{"compound": "InAlAsSb", "space_group": "Pmm2, orthorhombic", "system": "under an applied pressure of 1 GPa", "method": "AM05", "theoretical bandgap [eV]": 0.27}
{"compound": "Mg3In2S6", "space_group": "P3m1", "method": "HSE06", "theoretical bandgap [eV]": 2.15}